Simulation summary

Q: What does MACE-MPA-0 (machine-learned potential) give for PdAuAgIn [F-43m]?
A: The formation energy is -0.23 eV atom⁻¹.

Q: What does r²SCAN+U give for GaVO4 [C2/m]?
A: The formation energy is -2.24 eV atom⁻¹.